CoMnP (Pnma), (210)-oriented surface / r²SCAN / work function: 4.5 eV
Sb17S27 (P1), (010)-oriented surface, Sb3S3-terminated, with 4 S beneath / r2SCAN+rVV10 / work function: 5.4 eV
Al8Au4CaSi (P4mm), (103)-oriented surface, terminated by half a layer of Al, with Al and Au beneath / r²SCAN / work function: 4.1 eV
InCuNi2 (I4/mmm), (100)-oriented surface, non-spin-polarized / r²SCAN / work function: 4.5 eV
RhLaSi3 (I4mm), (100)-oriented surface, RhLaSi3-terminated, with RhLaSi3 beneath / r²SCAN / work function: 3.9 eV